Pt2Ag3Au3 (Immm) / r2SCAN / unit-cell volume 267.8 Å³ / number of atoms in the cell 16 / volume per atom 16.74 Å³
elpasolite Cs2NaLaCl6 (Fm-3m) / PET-MAD-S 1.6 (machine-learned potential) / cell volume V 1324 Å³ / number of formula units Z 4 / volume per atom 33.11 Å³
MoV3O6 (R3) / r2SCAN+U+rVV10 / volume of the unit cell (hexagonal axes) 315.6 Å³ / number of atoms in the cell 30
UCo4Sn (F-43m) / optB88-vdW / conventional cell volume (Z = 4) 335.7 Å³ / volume per atom 13.99 Å³
Co3Tl2O8 (C2/m) / r2SCAN / volume of the unit cell (Z = 2) 285.6 Å³
Al2GaP2Sb (P3m1) / MACE-MPA-0 (machine-learned potential) / conventional cell volume 140.4 Å³ / number of formula units Z 1
Hg3MgSTe3 (Amm2) / PBEsol+D3 / unit cell volume 496.5 Å³ / number of formula units Z 2
Sn7Al5Ti18N9 (Cm) / r2SCAN / unit-cell volume (Z = 2) 1126 Å³
Hf2CoAs2 (P63/mmc) / r2SCAN / cell volume V 169.1 Å³ / number of atoms in the cell 10 / volume per atom 16.91 Å³
Ta2YLa2LiO8F4 (C2/c) / r2SCAN / conventional cell volume (Z = 4) 950.4 Å³ / volume per atom 13.20 Å³
β-K2SO4-type thallous selenate / r2SCAN / unit cell volume (Z = 4) 530.0 Å³
Pt6Y2P (R-3m) / r2SCAN / volume of the conventional unit cell (hexagonal axes, 27 atoms) 470.1 Å³ / volume per atom 17.41 Å³
NiSrSi (P63/mmc) / r2SCAN / volume of the conventional unit cell 129.1 Å³ / number of formula units Z 2
RhAuO2 (P63/mmc) / r2SCAN / unit-cell volume (8 atoms) 101.6 Å³
InLaCa2Se4 (P2/m) / WC / conventional cell volume (Z = 1) 221.8 Å³
body-centered cubic strontium / optB88-vdW / unit-cell volume (2 atoms) 103.0 Å³
PbSi3C2Ge2 (P3m1) / GFN1-xTB (tight binding) / volume of the unit cell (Z = 1) 136.2 Å³ / volume per atom 17.03 Å³
BeOs2Cr (Fm-3m) / r2SCAN / cell volume (16 atoms) 192.5 Å³
PdAg2O2 (Immm) / r2SCAN / unit cell volume 136.2 Å³ / number of formula units Z 2 / volume per atom 13.62 Å³
CsErZnTe3 (Cmcm) / SCAN / unit-cell volume 862.3 Å³ / number of atoms in the cell 24 / volume per atom 35.93 Å³
ringwoodite (dimagnesium silicate) / rigid-ion Morse (force field) / unit cell volume 542.0 Å³ / number of formula units Z 8
half-Heusler NiHfSi / PBEsol / cell volume V (Z = 4) 189.1 Å³ / volume per atom 15.76 Å³
Zn2RuCa (P4/mmm) / PET-OMAD-S (machine-learned potential) / cell volume V (4 atoms) 67.50 Å³
CdSr3O4 (Pm-3m) / r2SCAN / cell volume V (8 atoms) 128.9 Å³ / volume per atom 16.11 Å³
Co5Cu (P-62m) / r2SCAN / cell volume V (6 atoms) 64.65 Å³
Al2Ni9Si (P4/mmm) / PET-OMat-S (machine-learned potential) / unit cell volume (Z = 1) 132.6 Å³ / volume per atom 11.05 Å³
MoSi2-type PdTi2 (I4/mmm) / r2SCAN+D3(BJ) / unit cell volume 93.64 Å³ / number of atoms in the cell 6
hexagonal antiperovskite Ba3SbN / r2SCAN+rVV10 / cell volume V (10 atoms) 325.3 Å³
CuRbTe (Cmcm) / r2SCAN+rVV10 / cell volume (12 atoms) 440.2 Å³
Sn3CdMg2O6 (Cm) / vdW-DF2 / unit cell volume 473.2 Å³ / number of formula units Z 2 / volume per atom 19.72 Å³
Ba3Si4B4O17 (P-1) / r2SCAN / cell volume (Z = 1) 345.0 Å³
Zn2ZrO4 (R-3m) / r2SCAN / unit-cell volume (hexagonal axes) 242.8 Å³ / number of formula units Z 3